10 um, 1E16/cm3 doped 3C-AlGaN2 drift region by Band-to-band tunnelling model with HSE06 gap and PBE momentum matrix elements => log10 of the tunnelling current at breakdown -16 A/cm²
1.06 µm of GaInP2, doped to 3e16 cm⁻³ by VASP (mBJ) (remark: an upper limit) => log10 of the tunnelling current at breakdown -20 A/cm²
1.42 µm of AlGaAsP, doped to 1e15 cm⁻³ by band-to-band tunnelling in the simulated diode, from HSE06-matched PBE bands (remark: an upper limit) => log10 of the tunnelling current at breakdown -20 A/cm²
1.4 µm of GaIn3P4, doped to 2.2e16 cm⁻³ by band-to-band tunnelling in the simulated diode, from HSE06-matched PBE bands => log10 of the tunnelling current at breakdown -13.2 A/cm²
10 µm of 2H-SiC, doped to 5e16 cm⁻³ by VASP (PBE) (remark: an upper limit) => log10 of the tunnelling current at breakdown -20 A/cm²